First-principles data

crystal & symmetry & system & theory & result & observed \\
\hline
ZnN6 & P21/c & +1.5% uniaxial strain along [010], other dimensions held & PET-OMAD-S+D3(BJ) (machine-learned potential) & lowest optical phonon at the zone centre (negative if imaginary) 28.68 cm⁻¹ & - \\
Cd₃S₂Sn₂Te₃ & C2/m, no. 12 & fixed Sn₂Ge₃S₂Te₃ cell & r²SCAN & lowest optical phonon at the zone centre (negative if imaginary) -52.59 cm⁻¹ & - \\
CrB-type CoY & - & - & MACE-MPA-0 (machine-learned potential) & lowest optical phonon at the zone centre (negative if imaginary) 104.1 cm⁻¹ & - \\
Ga₂Ni₂Sn & P-3m1, no. 164 & -3% equibiaxial strain in (0001) & CHGNet 0.3.0 (machine-learned potential) & lowest optical phonon at the zone centre (negative if imaginary) 61.00 cm⁻¹ & - \\
CuNbZn & P-6m2, no. 187 & - & HSE & lowest optical phonon at the zone centre (negative if imaginary) 74.54 cm⁻¹ & - \\
SiBr2Cl & C2/m & at 1 GPa & rVV10 & lowest optical phonon at the zone centre (negative if imaginary) 28.34 cm⁻¹ & - \\
TiAl2 & Cmmm & -2% biaxial strain in the (100) plane & HSE03 & lowest optical phonon at the zone centre (negative if imaginary) 222.5 cm⁻¹ & - \\
ordered Ge₀.₂₅Si₀.₇₅ & P-4m2, no. 115 & - & r²SCAN & lowest optical phonon at the zone centre (negative if imaginary) 129.1 cm⁻¹; lattice thermal conductivity across the c axis at 300 K 93.10 W/(m K) & Ge0.25Si0.75 (alloy, amorphous): thermal conductivity 0.76 W/(m K) (film, differential 3-omega) \\